Computed values

Crystal, Space group, Method, Bulk modulus B [GPa]
BaAlSiH, "P3m1, trigonal", PET-OMAD-S (machine-learned potential), 49